[DFT-HSE06] orthorhombic Ba2 O3 Sr1 (Immm), lanthanum-on-strontium substitution (remark: further charges may be stable): (0/+) donor level above the valence band = 3.54 eV, (0/+) donor level below the conduction band = 0.00 eV
[DFT-HSE06] cubic Al3 Ga1 P4 (P-43m), aluminum interstitial (remark: further charges may be stable): (0/+) donor level above the valence band = 2.15 eV, (0/+) donor level below the conduction band = 0.16 eV
[r²SCAN with HSE06 band edges] monoclinic As3 Be2 Ge2 P1 (C2), vacancy on the arsenic sublattice, site 2a at 0 0.77 0: (0/+) donor level above the valence band = 0.47 eV, (0/+) donor level below the conduction band = 0.85 eV, (-/0) acceptor level above the valence band = 0.81 eV, (-/0) acceptor level below the conduction band = 0.51 eV
[r²SCAN with HSE06 band edges] orthorhombic Ge1 Rh1 Te1 (Pbca), bromine-on-tellurium substitution (remark: further charges may be stable): (0/+) donor level above the valence band = 0.65 eV, (0/+) donor level below the conduction band = 0.01 eV
[DFT-HSE06] orthorhombic Bi1 I1 O4 (Pca2_1), lead-on-bismuth substitution: (-/+) transition level above the valence band = 1.04 eV, (-/+) transition level below the conduction band = 2.51 eV
[DFT-HSE06] AgScP2Se6 (P-31c), Br on Se's site (remark: further charges may be stable): (-/+) transition level above the valence band = 1.04 eV, (-/+) transition level below the conduction band = 1.35 eV
[DFT-r2SCAN] monoclinic HfO2 (P2_1/c), tungsten-on-hafnium substitution: (+/2+) double donor level above the valence band = 2.22 eV, (0/+) donor level above the valence band = 2.80 eV, (-/0) acceptor level above the valence band = 4.21 eV
[DD-RSH-CAM] tetragonal YNbO4 (I41/a), W on Nb's site: (0/+) donor level above the valence band = 4.45 eV, (0/+) donor level below the conduction band = 2.18 eV
[DD-RSH-CAM] rhombohedral C1 Ca1 N2 (R-3m), lithium-on-calcium substitution (remark: further charges may be stable): (-/0) acceptor level above the valence band = 1.22 eV, (-/0) acceptor level below the conduction band = 5.02 eV
[r²SCAN with HSE06 band edges] hexagonal delafossite CuScO2, samarium-on-copper substitution (remark: 4f levels left out): (0/2+) transition level above the valence band = 2.33 eV, (0/2+) transition level below the conduction band = 1.33 eV
[r²SCAN with HSE06 band edges] B1 CaS, chlorine-on-sulfur substitution: (0/+) donor level above the valence band = 3.37 eV, (0/+) donor level below the conduction band = 0.05 eV
[DD-RSH-CAM] monoclinic N10 Si7 Sr1 (Pc), antisite nitrogen on the silicon sublattice, site 2a at 0.65 0.38 0.28 (remark: further charges may be stable): (0/+) donor level above the valence band = 1.86 eV, (0/+) donor level below the conduction band = 4.48 eV, (-/0) acceptor level above the valence band = 3.30 eV, (-/0) acceptor level below the conduction band = 3.03 eV, (2-/-) double acceptor level above the valence band = 4.17 eV, (2-/-) double acceptor level below the conduction band = 2.16 eV
[DD-RSH-CAM] double perovskite Ba2InSbO6, potassium-on-barium substitution (remark: further charges may be stable): (-/0) acceptor level above the valence band = 1.33 eV, (-/0) acceptor level below the conduction band = 2.54 eV
[DFT-HSE06] monoclinic Al14 Mg3 O24 (Cm), chlorine-on-oxygen substitution, site 2a at 0.27 0 0.63 (remark: further charges may be stable): (0/+) donor level above the valence band = 6.35 eV, (0/+) donor level below the conduction band = 0.08 eV, (-/0) acceptor level above the valence band = 6.38 eV, (-/0) acceptor level below the conduction band = 0.05 eV
[DFT-HSE06] β-GaSe, vacancy on the selenium sublattice: (-/0) acceptor level above the valence band = 1.24 eV, (-/0) acceptor level below the conduction band = 0.64 eV, (2-/-) double acceptor level above the valence band = 1.62 eV, (2-/-) double acceptor level below the conduction band = 0.26 eV
[DFT-HSE06] amorphous LaAlO3, Ta on La's site, mean over sites (remark: this method failed its lab check; a learned potential made the glass): (+/2+) double donor level above the valence band = 3.94 eV, (+/2+) double donor level below the conduction band = 1.32 eV, (0/+) donor level above the valence band = 4.28 eV, (0/+) donor level below the conduction band = 0.98 eV, (-/0) acceptor level above the valence band = 4.65 eV, (-/0) acceptor level below the conduction band = 0.62 eV
[DFT-HSE06] 3C-SiC (F-43m), defect pair of a boron-on-silicon substitution and a vacancy on the carbon sublattice (remark: at or just beyond a band edge in HSE06): (0/+) donor level above the valence band = 2.27 eV, (0/+) donor level below the conduction band = -0.05 eV
[r²SCAN+rVV10 with HSE06 band edges] monoclinic In1 Sb1 Se1 (Pm), chlorine-on-selenium substitution, site 1b at 0.08 0.5 0.81: (-/+) transition level above the valence band = 1.01 eV, (-/+) transition level below the conduction band = 0.35 eV
[DD-RSH-CAM] Li4SeO5 (C2/c), Zn on Li's site, site 8f at 0.2 0.34 0.15: (-/+) transition level above the valence band = 5.38 eV, (-/+) transition level below the conduction band = 2.11 eV
[DFT-HSE06] monoclinic Ca1 Cd1 Se4 Sn2 (P2/m), lithium-on-calcium substitution: (-/0) acceptor level above the valence band = 0.00 eV, (-/0) acceptor level below the conduction band = 0.27 eV
[r²SCAN with HSE06 band edges] T2-MgAl2C2, vacancy on the magnesium sublattice (remark: further charges may be stable): (-/0) acceptor level above the valence band = 0.02 eV, (-/0) acceptor level below the conduction band = 2.47 eV, (2-/-) double acceptor level above the valence band = 0.09 eV, (2-/-) double acceptor level below the conduction band = 2.40 eV
[DFT-HSE06] monoclinic ZrO2 (P2_1/c), defect pair of a carbon-on-oxygen substitution and a silicon-on-zirconium substitution (remark: the host may rearrange around C_O–Si_Zr(+6); C_O–Si_Zr(+6) may not be converged): (4+/6+) transition level above the valence band = 1.99 eV, (4+/6+) transition level below the conduction band = 3.22 eV
[r²SCAN with HSE06 band edges] luzonite Ga3AlAs4 (P-43m), interstitial H: (-/+) transition level above the valence band = 0.89 eV, (-/+) transition level below the conduction band = 0.77 eV
[r²SCAN+rVV10 with HSE06 band edges] trigonal HfMo2O8 (P-31c), molybdenum interstitial: (5+/6+) transition level above the valence band = 0.92 eV, (5+/6+) transition level below the conduction band = 3.75 eV, (4+/5+) transition level above the valence band = 1.48 eV, (4+/5+) transition level below the conduction band = 3.19 eV, (3+/4+) transition level above the valence band = 1.99 eV, (3+/4+) transition level below the conduction band = 2.67 eV
[DFT-r2SCAN] hexagonal La2O3, defect pair of a silicon-on-lanthanum substitution and a vacancy on the oxygen sublattice: (2+/3+) triple donor level above the valence band = 3.03 eV, (+/2+) double donor level above the valence band = 3.26 eV, (-/+) transition level above the valence band = 3.93 eV
[r²SCAN with HSE06 band edges] diopside (CaMgSi2O6), vacancy on the oxygen sublattice, site 8f at 0.14 0.25 0.68 (remark: further charges may be stable): (0/2+) transition level above the valence band = 3.61 eV, (0/2+) transition level below the conduction band = 3.40 eV
[DFT-HSE06] CaMg2As2 (P-3m1), Mg vacancy (remark: further charges may be stable): (-/2+) transition level above the valence band = 0.05 eV, (-/2+) transition level below the conduction band = 1.86 eV, (2-/-) double acceptor level above the valence band = 0.11 eV, (2-/-) double acceptor level below the conduction band = 1.80 eV